Computed values

tetragonal La4ZrN5 (I4) / DFT-r2SCAN / (ρλ)_max (worst transport axis): 39.4 ×10⁻¹⁶ Ω m²